First-principles data

crystal & space group & method & valence-band separation E$_{v1}$ − E$_{v2}$ [eV] \\
\hline
Cs2KAuO2 & P42/mnm & r²SCAN+rVV10 & 0.11 \\
vacancy-ordered double perovskite Rb2HfCl6 & Fm-3m & r²SCAN+rVV10 & 0.00 \\
Al$_{2}$O$_{12}$P$_{3}$Tl$_{3}$ & Pnma & DFT-r2SCAN & 0.00 \\
barium gallium niobium oxide (Ba$_{4}$GaNbO$_{8}$) & P2$_{1}$/c & DFT-r2SCAN & 0.00 \\
DyOF & R-3m & DFT-r2SCAN & 0.41 \\
Zn8Se7S & F-43m & DFT-r2SCAN & 0.00 \\
C$_{13}$H$_{8}$BrNOS & P2$_{1}$ & r²SCAN+rVV10 & 0.00 \\
CsTcO4 & Pnma & DFT-r2SCAN & 0.00 \\
copper magnesium chloride (CuMgCl$_{3}$) & P2$_{1}$/m & r²SCAN+rVV10 & 0.05 \\
C$_{10}$H$_{10}$CoI & Cmcm & r²SCAN+rVV10 & 0.00 \\
Cs2S & P63/mmc & r²SCAN+rVV10 & 0.08 \\
magnesium cadmium zinc selenide (MgCd$_{2}$ZnSe$_{4}$) & I$\bar{4}$ & r²SCAN+rVV10 & 0.00 \\
potassium magnesium sulfide (K$_{2}$MgS$_{2}$) & Ibam & r²SCAN+rVV10 & 0.24 \\
F$_{6}$H$_{2}$Mg & C2/c & DFT-r2SCAN & 0.00 \\
F$_{5}$HHg$_{2}$ & Cmcm & DFT-r2SCAN & 0.07 \\
AgC$_{12}$N$_{2}$H$_{8}$Cl & C2 & r²SCAN+rVV10 & 0.69 \\